Computed values

1. Cs2BaHgBr6 [P21/c, #14]: r2SCAN+rVV10 field gradient Vzz (Cs) -2.80 ×10²¹ V/m², field gradient's asymmetry (Cs) 0.83, quadrupole coupling size (Cs) 0.232 MHz, highest NQR line (Cs) 0.046 MHz, field gradient Vzz (Ba) 1.60 ×10²¹ V/m², field gradient's asymmetry (Ba) 0.78
2. LaFe2B2 [I4/mmm]: r2SCAN bulk modulus 130 GPa